DFT results

[r2SCAN+U] Co2CuBaF8 in P-1: barium 5p occupation number per atom = 5.9, centroid of the occupied Ba 5p PDOS (E_VBM = 0) = -10.74 eV, copper 3d occupation number per atom = 9.1, centroid of the occupied Cu 3d PDOS (E_VBM = 0) = -1.84 eV, cobalt 3d occupation number per atom = 7.1, centroid of the occupied Co 3d PDOS (E_VBM = 0) = -2.41 eV
[r2SCAN+rVV10] C26H48Cl2P2Pd in P1: palladium 4d occupation number per atom = 9.0, centroid of the occupied Pd 4d PDOS (E_VBM = 0) = -1.65 eV, carbon 2p occupation number per atom = 3.3, phosphorus 3p occupation number per atom = 2.8, hydrogen 1s occupation number per atom = 0.7, centroid of the occupied H 1s PDOS (E_VBM = 0) = -4.80 eV
[r2SCAN] HP-KB3O5 in C2/c: potassium 3p occupation number per atom = 6.0, centroid of the occupied K 3p PDOS (E_VBM = 0) = -11.43 eV, boron 2p occupation number per atom = 1.1, centroid of the occupied B 2p PDOS (E_VBM = 0) = -5.30 eV, oxygen 2p occupation number per atom = 4.9, centroid of the occupied O 2p PDOS (E_VBM = 0) = -3.18 eV
[r2SCAN] NbTlB2O6 in Pna2_1: thallium 6s occupation number per atom = 1.9, centroid of the occupied Tl 6s PDOS (E_VBM = 0) = -2.21 eV, thallium 6p occupation number per atom = 0.4, centroid of the occupied Tl 6p PDOS (E_VBM = 0) = -2.44 eV, niobium 4d occupation number per atom = 2.6, centroid of the occupied Nb 4d PDOS (E_VBM = 0) = -3.53 eV
[r2SCAN] BiZnLaO in P4/nmm: bismuth 6s occupation number per atom = 1.8, centroid of the occupied Bi 6s PDOS (E_VBM = 0) = -11.38 eV, bismuth 6p occupation number per atom = 4.3, centroid of the occupied Bi 6p PDOS (E_VBM = 0) = -2.74 eV, oxygen 2p occupation number per atom = 4.7, centroid of the occupied O 2p PDOS (E_VBM = 0) = -4.70 eV
[r2SCAN+U] TlFeS2O8 in R-3: thallium 6s occupation number per atom = 2.0, centroid of the occupied Tl 6s PDOS (E_VBM = 0) = -1.85 eV, thallium 6p occupation number per atom = 0.4, centroid of the occupied Tl 6p PDOS (E_VBM = 0) = -3.46 eV, iron 3d occupation number per atom = 5.6, centroid of the occupied Fe 3d PDOS (E_VBM = 0) = -6.08 eV
[r2SCAN] ZnCu2Ta in P4/mmm: tantalum 5d occupation number per atom = 4.3, barycentre of the filled part of the Ta 5d band referenced to the Fermi energy = -2.30 eV, copper 3d occupation number per atom = 9.7, barycentre of the filled part of the Cu 3d band referenced to the Fermi energy = -3.43 eV, zinc 3d occupation number per atom = 10, barycentre of the filled part of the Zn 3d band referenced to the Fermi energy = -7.59 eV
[r2SCAN+U] V2O3F3 in P1: vanadium 3d occupation number per atom = 2.9, centroid of the occupied V 3d PDOS (E_VBM = 0) = -4.07 eV, oxygen 2p occupation number per atom = 4.6, centroid of the occupied O 2p PDOS (E_VBM = 0) = -3.45 eV, fluorine 2p occupation number per atom = 5.6, centroid of the occupied F 2p PDOS (E_VBM = 0) = -4.81 eV
[r2SCAN] BiAgRbF5 in C2/c: bismuth 6p occupation number per atom = 1.0, centroid of the occupied Bi 6p PDOS (E_VBM = 0) = -5.01 eV, fluorine 2p occupation number per atom = 5.7, centroid of the occupied F 2p PDOS (E_VBM = 0) = -3.68 eV
[r2SCAN+rVV10] C16H15AgClN3 in P-1: hydrogen 1s occupation number per atom = 0.7, centroid of the occupied H 1s PDOS (E_VBM = 0) = -5.97 eV, chlorine 3p occupation number per atom = 5.7, centroid of the occupied Cl 3p PDOS (E_VBM = 0) = -1.73 eV
[r2SCAN] Sr4GeSi in R-3m: germanium 4s occupation number per atom = 1.7, centroid of the occupied Ge 4s PDOS (E_VBM = 0) = -6.94 eV, germanium 4p occupation number per atom = 4.5, centroid of the occupied Ge 4p PDOS (E_VBM = 0) = -0.63 eV, silicon 3p occupation number per atom = 4.5, centroid of the occupied Si 3p PDOS (E_VBM = 0) = -0.66 eV
[r2SCAN] Ru3Sc3As2P in P-62m: scandium 3d occupation number per atom = 1.9, barycentre of the filled part of the Sc 3d band referenced to the Fermi energy = -2.93 eV, ruthenium 4d occupation number per atom = 7.4, barycentre of the filled part of the Ru 4d band referenced to the Fermi energy = -2.72 eV, arsenic 4s occupation number per atom = 1.5, barycentre of the filled part of the As 4s band referenced to the Fermi energy = -12.22 eV
[r2SCAN+rVV10] SnHgCu2TeSe3 in Cm: tin 5p occupation number per atom = 2.1, tellurium 5s occupation number per atom = 1.8, barycentre of the filled part of the Te 5s band referenced to the Fermi energy = -11.85 eV, tellurium 5p occupation number per atom = 4.6, barycentre of the filled part of the Te 5p band referenced to the Fermi energy = -3.25 eV, selenium 4p occupation number per atom = 4.7
[r2SCAN] SrPtF5 in C2/c: platinum 5d occupation number per atom = 7.8, barycentre of the filled part of the Pt 5d band referenced to the Fermi energy = -3.65 eV, fluorine 2p occupation number per atom = 5.6, barycentre of the filled part of the F 2p band referenced to the Fermi energy = -5.69 eV
[r2SCAN] Rb3GaI6O18 in P-1: rubidium 4p occupation number per atom = 6.0, centroid of the occupied Rb 4p PDOS (E_VBM = 0) = -8.69 eV, gallium 4s occupation number per atom = 0.5, centroid of the occupied Ga 4s PDOS (E_VBM = 0) = -6.82 eV, gallium 4p occupation number per atom = 0.8, centroid of the occupied Ga 4p PDOS (E_VBM = 0) = -4.78 eV
[r2SCAN] RuCoNbSc in P4mm: ruthenium 4d occupation number per atom = 7.4, barycentre of the filled part of the Ru 4d band referenced to the Fermi energy = -2.71 eV
[r2SCAN] Al4GaIrY in P4/mmm: gallium 4p occupation number per atom = 2.2, barycentre of the filled part of the Ga 4p band referenced to the Fermi energy = -3.07 eV, aluminum 3p occupation number per atom = 2.0, barycentre of the filled part of the Al 3p band referenced to the Fermi energy = -3.92 eV
[r2SCAN] Ag3Mg5La2 in Cmc2_1: lanthanum 5d occupation number per atom = 2.8, barycentre of the filled part of the La 5d band referenced to the Fermi energy = -1.51 eV, lanthanum 4f occupation number per atom = 0.1, barycentre of the filled part of the La 4f band referenced to the Fermi energy = -1.17 eV, silver 4d occupation number per atom = 9.8, barycentre of the filled part of the Ag 4d band referenced to the Fermi energy = -5.22 eV
[r2SCAN+rVV10] La4N2Te2S in C2/m: tellurium 5s occupation number per atom = 1.7, centroid of the occupied Te 5s PDOS (E_VBM = 0) = -10.06 eV, tellurium 5p occupation number per atom = 4.6, centroid of the occupied Te 5p PDOS (E_VBM = 0) = -1.65 eV, sulfur 3p occupation number per atom = 4.6, centroid of the occupied S 3p PDOS (E_VBM = 0) = -3.03 eV
[r2SCAN] Sn3GaIr4Y2 in P-4m2: gallium 4p occupation number per atom = 2.2, barycentre of the filled part of the Ga 4p band referenced to the Fermi energy = -3.67 eV, tin 5s occupation number per atom = 1.3, barycentre of the filled part of the Sn 5s band referenced to the Fermi energy = -8.40 eV, tin 5p occupation number per atom = 2.7, barycentre of the filled part of the Sn 5p band referenced to the Fermi energy = -3.77 eV
[r2SCAN] Ti7SiN8 in Fm-3m: titanium 3d occupation number per atom = 2.5, barycentre of the filled part of the Ti 3d band referenced to the Fermi energy = -3.80 eV, silicon 3p occupation number per atom = 0.9, barycentre of the filled part of the Si 3p band referenced to the Fermi energy = -7.69 eV, nitrogen 2p occupation number per atom = 4.2, barycentre of the filled part of the N 2p band referenced to the Fermi energy = -5.62 eV
[r2SCAN+U] MnNiMg30O32 in P4/mmm: nickel 3d occupation number per atom = 8.2, centroid of the occupied Ni 3d PDOS (E_VBM = 0) = -3.88 eV, manganese 3d occupation number per atom = 5.2, centroid of the occupied Mn 3d PDOS (E_VBM = 0) = -2.47 eV, oxygen 2p occupation number per atom = 5.5, centroid of the occupied O 2p PDOS (E_VBM = 0) = -3.70 eV
[r2SCAN] IrRh2Co2Ca2B4 in Fmmm: cobalt 3d occupation number per atom = 7.9, barycentre of the filled part of the Co 3d band referenced to the Fermi energy = -1.70 eV, rhodium 4d occupation number per atom = 8.3, barycentre of the filled part of the Rh 4d band referenced to the Fermi energy = -3.56 eV, iridium 5d occupation number per atom = 8.0, barycentre of the filled part of the Ir 5d band referenced to the Fermi energy = -3.29 eV
[r2SCAN] Ga4Mg2Ge in I4/mmm: gallium 4s occupation number per atom = 1.2, barycentre of the filled part of the Ga 4s band referenced to the Fermi energy = -6.62 eV, gallium 4p occupation number per atom = 2.4, barycentre of the filled part of the Ga 4p band referenced to the Fermi energy = -3.62 eV, germanium 4s occupation number per atom = 1.5, barycentre of the filled part of the Ge 4s band referenced to the Fermi energy = -8.52 eV
[r2SCAN] Mo12Hf3PbK10O48 in R-3: potassium 3p occupation number per atom = 6.0, centroid of the occupied K 3p PDOS (E_VBM = 0) = -11.80 eV, lead 6s occupation number per atom = 1.9, centroid of the occupied Pb 6s PDOS (E_VBM = 0) = -4.79 eV, lead 6p occupation number per atom = 0.8, centroid of the occupied Pb 6p PDOS (E_VBM = 0) = -3.50 eV
[r2SCAN] ScKH2As2O8 in C2/c: potassium 3p occupation number per atom = 6.0, centroid of the occupied K 3p PDOS (E_VBM = 0) = -10.82 eV, scandium 3d occupation number per atom = 1.1, centroid of the occupied Sc 3d PDOS (E_VBM = 0) = -2.54 eV, hydrogen 1s occupation number per atom = 0.3, centroid of the occupied H 1s PDOS (E_VBM = 0) = -6.44 eV
[r2SCAN] LaCoPdGe2 in I-4m2: palladium 4d occupation number per atom = 9.2, barycentre of the filled part of the Pd 4d band referenced to the Fermi energy = -3.70 eV, germanium 4s occupation number per atom = 1.4, barycentre of the filled part of the Ge 4s band referenced to the Fermi energy = -8.99 eV, germanium 4p occupation number per atom = 3.0, barycentre of the filled part of the Ge 4p band referenced to the Fermi energy = -3.14 eV
[r2SCAN+rVV10] SrLaCuSe3 in Cmcm: lanthanum 5d occupation number per atom = 1.9, lanthanum 4f occupation number per atom = 0.2, centroid of the occupied La 4f PDOS (E_VBM = 0) = -1.35 eV, copper 3d occupation number per atom = 9.8, centroid of the occupied Cu 3d PDOS (E_VBM = 0) = -1.64 eV, selenium 4p occupation number per atom = 4.9
[r2SCAN] Pd3Pr2Ge5 in Ibam: praseodymium 5d occupation number per atom = 2.2, barycentre of the filled part of the Pr 5d band referenced to the Fermi energy = -2.75 eV, palladium 4d occupation number per atom = 9.2, barycentre of the filled part of the Pd 4d band referenced to the Fermi energy = -3.99 eV, germanium 4s occupation number per atom = 1.4, barycentre of the filled part of the Ge 4s band referenced to the Fermi energy = -8.99 eV
[r2SCAN] CaCuAl in P-62m: copper 3d occupation number per atom = 9.8, barycentre of the filled part of the Cu 3d band referenced to the Fermi energy = -3.21 eV, aluminum 3p occupation number per atom = 2.8, barycentre of the filled part of the Al 3p band referenced to the Fermi energy = -2.36 eV
[r2SCAN+U] TaNiCa2O6 in P2_1/m: nickel 3d occupation number per atom = 8.1, barycentre of the filled part of the Ni 3d band referenced to the Fermi energy = -3.26 eV, tantalum 5d occupation number per atom = 2.4, barycentre of the filled part of the Ta 5d band referenced to the Fermi energy = -4.35 eV, oxygen 2p occupation number per atom = 5.1, barycentre of the filled part of the O 2p band referenced to the Fermi energy = -2.67 eV
[r2SCAN+rVV10] LiBaAuS2 in P2/c: barium 5p occupation number per atom = 6.0, centroid of the occupied Ba 5p PDOS (E_VBM = 0) = -12.35 eV, gold 5d occupation number per atom = 9.6, centroid of the occupied Au 5d PDOS (E_VBM = 0) = -3.38 eV, sulfur 3p occupation number per atom = 5.2, centroid of the occupied S 3p PDOS (E_VBM = 0) = -2.03 eV